| formula | symmetry | method | remark | result |
|---|---|---|---|---|
| orthorhombic Au<sub>2</sub>B | Pnnm | vdW-DF-cx | - | cell volume V (6 atoms) 91.87 Å³ |
| monoclinic SbAsO<sub>4</sub> | P2<sub>1</sub>/c | r2SCAN | - | cell volume V 334.8 Å³; number of atoms in the cell 24 |
| cubic cadmium(II) oxide | Fm-3m | revPBE+D3 | - | cell volume V 105.6 Å³; number of formula units Z 4 |
| monoclinic Ge<sub>7</sub>Si | C2/m | LDA | - | cell volume V 688.1 Å³; number of formula units Z 4 |
| Zn6P3I2Br | P31m | LDA | - | cell volume V 285.8 Å³; number of atoms in the cell 12 |
| tetragonal Ta<sub>7</sub>Fe<sub>4</sub>Si<sub>2</sub>C<sub>7</sub> | I4/mmm | r2SCAN | - | cell volume V (Z = 2) 456.0 Å³ |
| B1 potassium iodide | - | r2SCAN | - | cell volume V (Z = 4) 357.3 Å³ |
| triclinic C<sub>12</sub>H<sub>10</sub>N<sub>2</sub>S<sub>6</sub> | P-1 | r²SCAN+rVV10 | - | cell volume V 760.8 Å³; number of formula units Z 2 |
| tetragonal Mn<sub>3</sub>CoSn<sub>4</sub> | P4/mmm | MACE-MPA-0 (machine-learned potential) | doubtful: it relaxed to a cell whose proportions differ from the given one's by over 8% | cell volume V 144.9 Å³; number of formula units Z 1; volume per atom 18.11 Å³ |
| monoclinic Sc<sub>2</sub>TiS<sub>5</sub> | C2 | r2SCAN | - | cell volume V 346.1 Å³; number of formula units Z 2 |
| LaTi(BO3)2 | P-1 | r2SCAN | - | cell volume V 114.7 Å³; number of formula units Z 1 |
| ScAlN2 | R-3m | TPSS | - | cell volume V (hexagonal axes) 119.5 Å³; number of formula units Z 3; volume per atom 9.956 Å³ |
| SnPb4S2Te3 | I4mm | r2SCAN | - | cell volume V (Z = 2) 632.2 Å³ |
| orthorhombic AgAsSe | Pnma | SOGGA | - | cell volume V (12 atoms) 293.8 Å³ |
| triclinic Sc<sub>2</sub>SbAsO<sub>8</sub> | P-1 | PBEsol | - | cell volume V 134.0 Å³; number of atoms in the cell 12 |
| trigonal ScHf<sub>3</sub>C<sub>2</sub>Te<sub>2</sub> | P3m1 | r2SCAN | - | cell volume V 141.3 Å³; number of formula units Z 1 |
| rock-salt barium monoxide | Fm-3m | MACE-MPA-0 (machine-learned potential) | - | cell volume V (8 atoms) 174.8 Å³; volume per atom 21.84 Å³ |
| monoclinic SiSnO<sub>4</sub> | P2<sub>1</sub>/c | PBEsol | - | cell volume V (12 atoms) 117.9 Å³ |
| trigonal Sn<sub>3</sub>S<sub>4</sub>Se<sub>2</sub> | P3m1 | MACE-MPA-0+D3(BJ) (machine-learned potential) | - | cell volume V (Z = 1) 211.7 Å³ |
| NaCl-type tin(II) telluride | - | rev-vdW-DF2 | - | cell volume V 259.2 Å³; number of atoms in the cell 8 |
| monoclinic Co<sub>3</sub>Ag<sub>3</sub>Cu | Cm | EAM (force field) | - | cell volume V (Z = 2) 196.3 Å³ |
| rhombohedral BiRuO<sub>3</sub> | R3c | MACE-MPA-0 (machine-learned potential) | - | cell volume V (hexagonal axes) 383.5 Å³; number of atoms in the cell 30; volume per atom 12.78 Å³ |
| SrZr2VN5 | P21/c | r²SCAN+rVV10 | - | cell volume V (36 atoms) 502.6 Å³ |
| orthorhombic Ga<sub>2</sub>Al<sub>2</sub>PSb<sub>2</sub>As | Pmm2 | WC | - | cell volume V 200.7 Å³; number of formula units Z 1 |
| orthorhombic PrInSe<sub>2</sub> | Amm2 | PBEsol | - | cell volume V (Z = 2) 195.9 Å³; volume per atom 24.49 Å³ |
| HfTiGa2Sb2 | Imma, no. 74 | OFR2 | - | cell volume V 476.4 Å³; number of formula units Z 4 |
| ilmenite-type magnesium metastannate | R-3 | PET-MAD-S 1.6 (machine-learned potential) | - | cell volume V (hexagonal axes) 338.9 Å³; number of formula units Z 6; volume per atom 11.30 Å³ |
| rhombohedral barium orthothiophosphate | R-3m | r²SCAN+rVV10 | - | cell volume V (hexagonal axes, Z = 3) 977.0 Å³; volume per atom 25.05 Å³ |
| orthorhombic Zr<sub>2</sub>AuIn<sub>2</sub> | Fdd2 | r2SCAN | - | cell volume V (40 atoms) 859.6 Å³ |
| monoclinic NaCrMoS<sub>4</sub> | P2/m | PBE | doubtful | cell volume V 140.1 Å³; number of formula units Z 1 |
| orthorhombic Sc<sub>4</sub>Ni<sub>3</sub>Be<sub>3</sub>Si<sub>2</sub> | Amm2 | PBE | - | cell volume V 326.6 Å³; number of formula units Z 2 |
| Ga2Te5 | Cmc21 | PET-MAD-S 1.6+D3(BJ) (machine-learned potential) | - | cell volume V (28 atoms) 897.8 Å³ |